Task: estimate the PET-OMat, harmonic, at constant volume, on a structure that the potential relaxed and DFT didn't result for Cu2HfO4 (I41/a).
Answer: harmonic phonon heat capacity at 298 K calculated with a machine-learned potential 140.0 J/(mol K)

Q: What does a learned potential, harmonic, at constant volume, on a structure that the potential relaxed and DFT didn't give for Hf2Si (I4/mcm, No. 140)?
A: The harmonic phonon heat capacity at 298 K calculated with a machine-learned potential is 69.0 J/(mol K).

Task: estimate the a learned potential, harmonic, at constant volume, without any electrons' part, on a structure that the potential relaxed and DFT didn't result for NaSr2GdFe4Ti8O24 (Pmm2, No. 25).
Answer: harmonic phonon heat capacity at 298 K calculated with a machine-learned potential 772 J/(mol K)

Task: estimate the a learned potential, harmonic, at constant volume, on a structure that the potential relaxed and DFT didn't result for ZnCN2 (R-3m, No. 166).
Answer: harmonic phonon heat capacity at 298 K calculated with a machine-learned potential 67.2 J/(mol K)

Task: estimate the PET-OMat, harmonic, at constant volume, on a structure that the potential relaxed and DFT didn't result for Mn2NF (Cmmm, No. 65).
Answer: harmonic phonon heat capacity at 298 K calculated with a machine-learned potential 84.4 J/(mol K)

Q: What does PET-MAD, harmonic, at constant volume, on a structure that the potential relaxed and DFT didn't give for Ni2SbP (Pnma)?
A: The harmonic phonon heat capacity at 298 K calculated with a machine-learned potential is 91.6 J/(mol K).

Task: estimate the PET-OMat, harmonic, at constant volume, on a structure that the potential relaxed and DFT didn't result for Cu3GeO5 (P2/m).
Answer: harmonic phonon heat capacity at 298 K calculated with a machine-learned potential 176.4 J/(mol K)

Q: What does a learned potential, harmonic, at constant volume, without any electrons' part, on a structure that the potential relaxed and DFT didn't give for spinel MgIn2O4 (Fd-3m, No. 227)?
A: The harmonic phonon heat capacity at 298 K calculated with a machine-learned potential is 135.1 J/(mol K).